Task: estimate the r²SCAN result for Tl3RbS2 (space group P-4m2, tetragonal) (external pressure of 0.5 GPa).
Answer: lowest optical phonon at the zone centre (negative if imaginary) -86.60 cm⁻¹